Simulation summary

RbPb2BiSe4 in R3m / r2SCAN+rVV10 / unit cell volume (hexagonal axes, 24 atoms): 735.4 Å³
RuNi₄Si₅ in Cmmm / PET-OMat-S (machine-learned potential) / conventional cell volume: 231.6 Å³ / number of atoms in the cell: 20